Formula; Space group; System; Functional; Remark; Result; lab value
K2TiBr6; P2_1/c, #14; -; DFT (PBE); -; magnetic moment 0.00 μB/atom; -
RbLa3Au2O6; R-3m, #166; -; hybrid DFT (HSE06); -; volume 19.5 Å³/atom; -
α-GeSe; -; -; DFT-LDA; -; calculated band gap 0.52 eV; band gap 1.1 eV (orthorhombic, indirect)
demicheleite-(I) (BiSI); Pnma; (001) surface; r2SCAN+rVV10; -; surface energy 0.30 J/m2; -
WS2, doped with 10^19.2 cm⁻³ Ta, grown at 1100 °C with anion share 0; -; -; VASP (PBEsol with hybrid band edges); -; "log10 of the holes per cm³ 17.83; supersaturation -0.919 eV"; -
half-Heusler LiMgBi; -; -; r2SCAN+rVV10; -; bulk modulus 36 GPa; -
Ba3WO5Cl2; Amm2, #38; -; r2SCAN+rVV10; -; volume 20.7 Å³/atom; -
Li7Ca2N; P2/m, #10; -; r2SCAN+rVV10; -; volume 22.1 Å³/atom; -
hexagonal LiO; P63/mmc; +1.5% biaxial strain in the (0001) plane; DFT (PBEsol); -; static dielectric constant 9.7; -
Th2RuGe2; C2/m, #12; -; DFT (r2SCAN); -; magnetic moment 0.00 μB/atom; -
AgVF6; R-3; -; r2SCAN+rVV10; -; calculated band gap 1.61 eV; -
K2Cr4O13; C2, #5; gap: HSE06, wavelength: 589, thickness: 500; r2SCAN with independent particles and HSE06's gap, at 589 nm; -; "refractive index at 589 nm, if that lies below the direct gap 1.99; birefringence at 589 nm, if that lies below the direct gap 0.095"; -
Ga2SeS2; Imm2; -; r2SCAN+rVV10; -; "density 4.19 g/cm³; energy above competing phases 12 meV/atom; cohesive energy 3.75 eV/atom"; -
tetragonal PbTiO3; P4mm; -; DFT (PBEsol); doubtful; lattice constant c 4.188 Å; a = 3.905, c = 4.152 Å (tetragonal, 298 K)
SrPtAl; Pnma, #62; -; DFT (r2SCAN); -; volume 22.7 Å³/atom; -
zinc-blende ZnS; F-43m; -; AM05; -; calculated smallest direct gap 2.430 eV; band gap 3.6 eV (sphalerite, at Γ)